Computed values

B-doped SiGe (10% Ge, [B] = 10^19.55 cm⁻³) grown at 400 °C was studied in VASP (PBEsol with hybrid band edges) (remark: in holes, at the solubility limit), where its log₁₀(doping limit/cm⁻³) equals 17.24.
Within our DFT code (r2SCAN), WSe2 with 10^17.5 niobium dopant atoms per cubic centimetre, synthesized at 1100 °C with the anion share set to 0.12 (remark: in holes, at the solubility limit) is found to have a log₁₀(doping limit/cm⁻³) of 21.08.
Within our DFT code (r2SCAN), ZnTe with 10^17 arsenic dopant atoms per cubic centimetre, synthesized at 1000 °C with the anion share set to 0.66 (remark: in holes, at the solubility limit) is found to have a log₁₀(doping limit/cm⁻³) of 20.04.
carbon-doped GaP with a dopant concentration of 10^17.7 cm⁻³, annealed at 500 °C after growth at 700 °C, an anion share of 0.2 and a hydrogen pressure of 10^−2 bar was studied in VASP (PBEsol with hybrid band edges) (remark: in holes, at the solubility limit), where its log₁₀(doping limit/cm⁻³) equals 14.15.
Within VASP (PBEsol), diamond (C) containing 10^19.05 B atoms/cm³ after growth at 1700 °C (remark: in holes, at the solubility limit) is found to have a log₁₀(doping limit/cm⁻³) of 20.32.